Formula	Space group	System	Functional	Volume [Å³/atom]
VTl2F6	Fm-3m, #225	uniaxial strain ∥ [111]: +1.6%	DFT (PBEsol)	17.1
AlAgBa	C2/m, #12	-	DFT (r2SCAN)	29.3
ThCd16Ge15As32	P-4	-	HSEsol	25.0
Ag2Au5Zr	I4/mmm, #139	-	DFT (PBEsol)	17.4